When Mg$_3$Cd$_3$S$_4$Te$_2$ [P3m1, No. 156] is calculated with MACE-MPA-0 (machine-learned potential), the G$_H$ is 14.76 GPa, the polycrystalline Young's modulus (Hill) is 39.79 GPa, the elastic constant C$_{11}$ is 63.63 GPa, the elastic constant C$_{12}$ is 35.75 GPa, the elastic constant C$_{13}$ is 29.57 GPa and the elastic constant C$_{33}$ is 76.31 GPa.

We ran PET-OMat-S (machine-learned potential) on VNiPt$_2$ [P4/mmm, No. 123] and found that its G$_H$ is 101.0 GPa, its polycrystalline Young's modulus (Hill) is 263.3 GPa, its elastic constant C$_{11}$ is 324.4 GPa, its elastic constant C$_{12}$ is 194.8 GPa, its elastic constant C$_{13}$ is 166.3 GPa and its elastic constant C$_{33}$ is 311.3 GPa.

When PbB2SnO6 [R-3] is calculated with MACE-MPA-0 (machine-learned potential), the G$_H$ is 46.38 GPa, the polycrystalline Young's modulus (Hill) is 121.9 GPa, the elastic constant C$_{11}$ is 221.8 GPa, the elastic constant C$_{12}$ is 79.17 GPa, the elastic constant C$_{13}$ is 79.84 GPa and the elastic constant C$_{33}$ is 115.6 GPa.

When MgZn$_3$Hg$_2$S$_5$Se [Cm, No. 8] is calculated with PET-OMAD-S (machine-learned potential), the G$_H$ is 21.78 GPa, the polycrystalline Young's modulus (Hill) is 58.62 GPa, the maximum zone-centre vibrational frequency of the computational cell is 351.5 cm⁻¹, the alloy formation enthalpy from the Cm parent compounds MgZn$_5$S$_5$Se and MgHg$_5$S$_5$Se is 10.28 meV per atom, the Voigt-Reuss-Hill Poisson ratio ν$_{VRH}$ is 0.346 and the v$_L$ (polycrystal) is 4.139 km/s.